Simulation summary

r²SCAN predicts that Ni5Ir4 [I4/mmm, #139] has a magnetic moment of 5.02 μB per formula unit.
r²SCAN+rVV10 predicts that HfIr2 [I41/amd, #141] has a magnetic moment of 0.00 μB per formula unit.
r²SCAN predicts that Li6TlPb3 [P21/m, #11] has a magnetic moment of 0.00 μB per formula unit.
r²SCAN predicts that Rh5Mn [P4/mmm, #123] has a magnetic moment of 0.00 μB per formula unit.
r²SCANh gives LiTlZnS2 [I-4m2] a magnetic moment of 0.00 μB per formula unit.
r²SCAN+rVV10 predicts that cassiterite (tin dioxide) has a magnetic moment of 0.00 μB per formula unit.
r²SCAN predicts that Sc6Be16Ge7 [Fm-3m] has a magnetic moment of 0.00 μB per formula unit.
HSE06 gives WMoTeSe3 [Pmn21, #31] a magnetic moment of 0.00 μB per formula unit.
r²SCAN predicts that AgBiP2Se6 [R3, #146] has a magnetic moment of 0.00 μB per formula unit.
r²SCAN+rVV10 predicts that MnAg2Sn [Fm-3m, #225] (remark: another spin order may be lower) has a magnetic moment of 4.31 μB per formula unit.
rev-vdW-DF2 gives Y4C2Cl [R-3m, #166] a magnetic moment of 0.00 μB per formula unit.
HSE06 gives MnTe [P63/mmc] (remark: not the ground state) a magnetic moment of 4.62 μB per formula unit.
r²SCAN+U+rVV10 gives Ni(NH3)4(NO2)2 [C2/m, #12] a magnetic moment of 2.00 μB per formula unit.
r²SCAN gives TiGeO4 [Pnc2, #30] a magnetic moment of 0.00 μB per formula unit.
r²SCAN gives Sc2ZrPd3 [P4/mmm, #123] a magnetic moment of 0.00 μB per formula unit.
r²SCAN gives KNa11BiNb3O16 [C2] a magnetic moment of 0.00 μB per formula unit.